formula & symmetry & theory & remark & result \\
\hline
Ba$_2$CuSi$_2$O$_7$ & P-42$_1$m & r2SCAN & the magnetic order is undecided & net magnetic moment per formula unit 0.00 μB \\
TeSe$_3$O & P1 & r2SCAN+D4 & - & net moment 0.00 μB per formula unit \\
ScCuSi & P6$_3$mc & r2SCAN & - & net moment 0.00 μB per formula unit \\
BaNiTiO$_4$ & Fmm2 & r2SCAN+U & - & total spin moment 0.00 μB per formula unit \\